Calculated properties

According to r2SCAN+U, MgMnV2O6 (space group C2/c) has an electron mass (along [101]) of 5.5 m_e, an electron mass (along b) of 6.9 m_e and an electron mass (at 22° from c) of 19 m_e. According to r2SCAN+rVV10, C30H38N4O6S2 (space group P-1) has an electron mass (along a) of 2.5 m_e and an electron mass (at 2° from the normal to the ac plane) of 39 m_e. At the r2SCAN+U level, Ni2Se3O8 (space group C2/c) shows an electron mass (at 4° from [10−1]) of 0.84 m_e, an electron mass (along b) of 4.4 m_e and an electron mass (at 8° from [101]) of 13 m_e. According to r2SCAN+rVV10, Nb2Tl5S4Br9 (space group Immm) has an electron mass (along a) of 1.3 m_e, an electron mass (along b) of 3.9 m_e and an electron mass (along c) of 41 m_e. At the r2SCAN level, HfMnMgSe4 (space group Imma) shows an electron mass (along b) of 0.34 m_e, an electron mass (along a) of 0.46 m_e and an electron mass (along c) of 1.6 m_e. According to r2SCAN+rVV10, AgSeS2O8 (space group C2/m) has an electron mass (at 3° from a) of 3.8 m_e, an electron mass (along b) of 11 m_e and an electron mass (at 3° from the normal to the ab plane) of 28 m_e. At the r2SCAN level, ZrHo2S5 (space group Pnma) shows an electron mass (along b) of 0.50 m_e, an electron mass (along c) of 1.1 m_e and an electron mass (along a) of 1.6 m_e. At the r2SCAN+rVV10 level, TlRb4Br5 (space group I4/m) shows an electron mass (along c) of 0.21 m_e. At the r2SCAN level, SnSrF4 (space group P4/mmm) shows an electron mass (in the ab plane) of 0.53 m_e and an electron mass (along c) of 0.51 m_e. According to r2SCAN+U, RaFeAtO6 (space group P312) has an electron mass (in the ab plane) of 0.66 m_e and an electron mass (along c) of 0.98 m_e. According to r2SCAN+U, GaCoLa2O6 (space group R-3) has an electron mass (in the ab plane) of 1.1 m_e and an electron mass (along c) of 1.1 m_e. At the r2SCAN+rVV10 level, PbC12N4H10Cl2 (space group P-1) shows an electron mass (at 14° from [101]) of 1.3 m_e, an electron mass (at 17° from [1−1−1]) of 3.8 m_e and an electron mass (at 27° from [110]) of 16 m_e. According to r2SCAN+rVV10, NpBaRbS4 (space group I4mm) has an electron mass (in the ab plane) of 4.5 m_e and an electron mass (along c) of 43 m_e. At the r2SCAN+rVV10 level, CsKPo2 (space group P-6m2) shows an electron mass (in the ab plane) of 1.4 m_e and an electron mass (along c) of 0.082 m_e. At the r2SCAN+rVV10 level, PbNaAs (space group P63mc) shows an electron mass (in the ab plane) of 0.22 m_e and an electron mass (along c) of 0.35 m_e. At the r2SCAN+rVV10 level, GeS2 (space group Ibam) shows an electron mass (along b) of 0.54 m_e, an electron mass (along a) of 0.70 m_e and an electron mass (along c) of 0.73 m_e.